cubic Cs₂KSbF₆ in Fm3̄m | r2SCAN-L | volume of the unit cell (Z = 4): 845.5 Å³
rhombohedral Tl₂SrV₂O₇ in R32 | r²SCAN | volume of the unit cell (hexagonal axes): 650.2 Å³ | number of atoms in the cell: 36 | volume per atom: 18.06 Å³
orthorhombic SrIn₂Se₄ in Cccm | r2SCAN+rVV10 | volume of the unit cell (28 atoms): 812.6 Å³ | volume per atom: 29.02 Å³
triclinic Cs₂Li₂GeO₄ in P1̄ | r²SCAN | volume of the unit cell: 301.3 Å³ | number of formula units Z: 2
cubic PdRu₃ in Pm3̄m | GGA-PBEsol | volume of the unit cell (4 atoms): 54.38 Å³
orthorhombic Cs₂V₂Br₅Cl in Amm2 | HISS (remark: not the ground state) | volume of the unit cell: 652.3 Å³ | number of formula units Z: 2 | volume per atom: 32.61 Å³
monoclinic Al₅InN₆ in C2/m | GGA-PBE | volume of the unit cell (24 atoms): 222.2 Å³ | volume per atom: 9.257 Å³
ZnO in F-43m | WC | volume of the unit cell (Z = 4): 94.62 Å³
Ti2CSn MAX phase in P63/mmc | GGA-PBEsol | volume of the unit cell: 116.4 Å³ | number of atoms in the cell: 8 | volume per atom: 14.55 Å³
rhombohedral YGaAl₂O₆ in R32 | GGA-PBEsol | volume of the unit cell (hexagonal axes, 30 atoms): 290.7 Å³
trigonal CaAl₂C₂ in P3̄m1 | r²SCAN | volume of the unit cell (Z = 1): 64.80 Å³ | volume per atom: 12.96 Å³
tetragonal Lu₄NbTl₃ in I4/mcm | r²SCAN | volume of the unit cell: 780.5 Å³ | number of formula units Z: 4